Computed values

At the r²SCAN level, BaZnGe (P63/mmc) shows a Ba 5d partial density of states at the Fermi level per eV per Ba atom of 0.26, a Zn 3d partial density of states at the Fermi level per eV per Zn atom of 0.005, a Ge 4s partial density of states at the Fermi level per eV per Ge atom of 0.001 and a Ge 4p partial density of states at the Fermi level per eV per Ge atom of 0.17. According to r²SCAN, the Co-Ni-Pd compound CoNiPd4 (Cmmm, No. 65) has a plasma energy of 5.68 eV, a √⟨v_F²⟩ of 4.56 ×10⁵ m/s, a ρ0 × λ of 9.57 ×10⁻¹⁶ Ω m², a minimum unscreened plasma frequency of 5.15 eV, a Drude plasma energy (maximum over directions) of 6.13 eV and a resistivity–mean free path product along the best axis of 7.95 ×10⁻¹⁶ Ω m². According to r²SCAN, Li2GdIO6 (R-3, No. 148) has a Gd magnetic moment of 6.86 μB. According to r²SCAN, Y3Ni2Ga7 (Cmmm) has an atomic volume of 18.2 Å³/atom. According to HSE06 with spin–orbit coupling, hole carriers in strontium indium phosphide (SrIn2P2) (P6_3/mmc, No. 194) has a thermopower S with 1e+18 carriers/cm³ at room temperature of 331 uV/K, a thermopower S with 1e+19 carriers/cm³ at room temperature of 151 uV/K and a thermopower S with 1e+20 carriers/cm³ at room temperature of 43 uV/K. According to r2SCAN with HSE06's shift, a-GeTeSe (atomic ratio Ge:Te:Se = 28:66:6) (remark: a learned potential made the glass) has a refractive index at 1550 nm of 4.519. According to r²SCAN, the Sr-Cu-Au compound Sr2CuAu2 (Immm, No. 71) has an ε2^inter(3 eV) of 5.2 and an ε2^inter(5 eV) of 3.3. At the HSE06 level, oxygen on the nitrogen site in Sr3Co(CN)3 (P6_3/m, No. 176) shows a (+/0) level relative to the valence band maximum of 1.19 eV, a (+/0) level's depth below the conduction band minimum of 0.49 eV, a (0/-) level relative to the valence band maximum of 1.29 eV and a (0/-) level's depth below the conduction band minimum of 0.40 eV. At the r²SCAN level, barium manganese oxide (Ba2MnO3) (C2/c, No. 15) shows an antiferromagnetic-to-paramagnetic transition temperature of 70 K, a mean-field ordering temperature of 567 K, a θCW of -580 K, a magnon energy bandwidth of 59 meV and a speed of the fastest magnons of 26 km s⁻¹. According to r2SCAN+rVV10, C20H40N4P2 (P-1) has a second-order elastic constant C24 of 0.1 GPa, a second-order elastic constant C25 of -1.3 GPa, a second-order elastic constant C26 of -1.4 GPa, a second-order elastic constant C34 of -3.0 GPa, a second-order elastic constant C35 of -0.6 GPa and a second-order elastic constant C36 of 0.2 GPa. At the r²SCAN level, dysprosium nickel gallium selenide (Dy3NiGaSe7) (P6_3, No. 173) shows a mh* (ab plane) of 1.8 mₑ and a c-axis hole effective mass of 4.6 mₑ. At the r2SCAN with HSE06 band edges level, YPt3/3C-SiC(110) (remark: this method failed its lab check) shows an electron Schottky barrier of 0.54 eV and a hole Schottky barrier of 1.69 eV. At the r²SCAN level, barium strontium rhenium oxide (Ba2SrReO6) (R-3, No. 148) shows an average QTAIM atomic volume of Ba of 23.8 Å³, an average QTAIM atomic volume of Sr of 15.3 Å³, an average QTAIM atomic volume of Re of 9.2 Å³ and an average QTAIM atomic volume of O of 14.1 Å³. According to r2SCAN+rVV10, a W(111) (Im-3m)/hexagonal ZnS(0001)A [4H polytype] junction (remark: this method failed a lab check: work of separation) has a separation work of 2.08 J m-2. According to strained cells' stresses (r2SCAN+rVV10), NaBiTeSe (F-43m) has a longitudinal elastic modulus (AMSET input) of 69 GPa. According to r2SCAN+rVV10 shifted to the HSE06 gap, Rb2AgHCl6 (P2_1/c, No. 14) has a refractive index (589 nm, nearly ⊥ ab plane) of 2.98, a b-axis refractive index at 589 nm of 3.09 and a RI at 589 nm (vibration direction 9° from a) of 4.26.